Calculated properties

Mn2ZnS3 (C2/c, No. 15) by PBEsol (remark: not the ground state) → unit cell volume (Z = 4) 375.1 Å³
BaAg2Sn2 (I4/mmm, No. 139) by PET-MAD-S 1.6 (machine-learned potential) → volume of the unit cell 271.7 Å³, number of formula units Z 2
Rb2CeI6 (P21/c, No. 14) by r²SCAN+rVV10 → unit cell volume 802.1 Å³, number of atoms in the cell 18
BaLa2Ni2O7 (I4/mmm) by r²SCAN+rVV10 → conventional cell volume (Z = 2) 302.9 Å³, volume per atom 12.62 Å³
Mo4SSe7 (P3m1, No. 156) by PBE+D3(BJ) → cell volume 232.9 Å³, number of formula units Z 1
FeCo8Se6S2 (I4/mmm, No. 139) by PBEsol → volume of the conventional unit cell (Z = 2) 500.9 Å³
NbB (Pnma, No. 62) by r²SCAN → cell volume V (Z = 4) 91.52 Å³
Li6Ga5N7 (R3m) by r²SCAN → volume of the unit cell (hexagonal axes, 54 atoms) 530.3 Å³
GdRu2 (P63/mmc, No. 194) by PET-OMATPES (a learned potential that was trained on r²SCAN), at its own relaxed structure and not DFT's → volume of the conventional unit cell 214.4 Å³, number of formula units Z 4
Ga4AlP4As (I-4m2, No. 119) by PET-OMAD-S (machine-learned potential) → unit cell volume 413.4 Å³, number of formula units Z 2
Ge (P42/mnm) by PET-MAD-S 1.6+D3(BJ) (machine-learned potential) → unit cell volume (12 atoms) 311.2 Å³
Sr5Ta2O10 (P21) by r²SCANh → volume of the unit cell (34 atoms) 523.9 Å³
BaCu6P2 (P4/mmm, No. 123) by r²SCAN+rVV10 → cell volume (Z = 1) 141.8 Å³
Rb3CoH6 (Fm-3m, No. 225) by LAK → unit-cell volume 624.9 Å³, number of atoms in the cell 40
TaMo6 (R-3m, No. 166) by PBEsol → unit-cell volume (hexagonal axes, Z = 3) 327.8 Å³
Pb2TaRuO6 (R-3, No. 148) by SevenNet-l3i5 (machine-learned potential) → volume of the unit cell (hexagonal axes, 30 atoms) 395.2 Å³
Ga2GeO5 (Pnma, No. 62) by r²SCAN → unit cell volume (32 atoms) 380.8 Å³, volume per atom 11.90 Å³
NiPt2Cu3 (Pmmm, No. 47) by HSE06 (remark: doubtful) → cell volume (Z = 1) 78.72 Å³
Ca7B2 (P2/m, No. 10) by r²SCAN → cell volume (27 atoms) 905.8 Å³
Ru4IrPtNi2Al8 (Fmm2) by mBEEF → unit cell volume 820.4 Å³, number of formula units Z 4
LuCuZnAs2 (P3m1, No. 156) by r²SCAN → unit cell volume (Z = 1) 94.40 Å³
Rb2NaLiBr4 (P4mm, No. 99) by WC → cell volume 269.1 Å³, number of formula units Z 1, volume per atom 33.64 Å³
Nb3Be3B (Fd-3m, No. 227) by r²SCAN → unit cell volume (Z = 16) 1436 Å³, volume per atom 12.82 Å³
Cu2SiTe3 (Cc) by HSE06 → cell volume (24 atoms) 629.7 Å³
Sr2CdTeO6 (Fm-3m, No. 225) by PBEsol → unit cell volume (Z = 4) 555.9 Å³, volume per atom 13.90 Å³
CoPtAgAl3 (I4/mmm, No. 139) by r²SCAN → unit cell volume (Z = 4) 340.8 Å³
NdRu2Ir2B4 (P42) by r²SCAN+rVV10 → unit cell volume 226.6 Å³, number of atoms in the cell 18, volume per atom 12.59 Å³
Mn3Ga (P63/mmc) by PBEsol (remark: not the ground state) → conventional cell volume (Z = 2) 90.68 Å³
LiBeBO3 (P21/c, No. 14) by PBE0 → unit-cell volume (Z = 4) 195.1 Å³
HfCu4ZnAl2 (P4/mmm, No. 123) by MACE-MPA-0 (machine-learned potential) → cell volume V 113.7 Å³, number of atoms in the cell 8, volume per atom 14.21 Å³
MgTa3Fe8 (R3m) by MACE-MPA-0 (machine-learned potential) → unit-cell volume (hexagonal axes, 36 atoms) 477.2 Å³
CdPtSi (Pnma, No. 62) by PBEsol → unit cell volume 198.2 Å³, number of formula units Z 4, volume per atom 16.52 Å³